DFT results

HSE06 with spin–orbit coupling run on ordered Hg0.25Zn0.75O (space group Pmn21, no. 31) finished: undoped carriers of each sign (900 K) = 3.1e+16 per cm³
HSE06 with spin–orbit coupling run on ordered In0.5Al0.5S (space group C2/c, no. 15) finished: undoped carriers of each sign (600 K) = 6.6e+15 per cm³, undoped carriers of each sign (900 K) = 2.5e+17 per cm³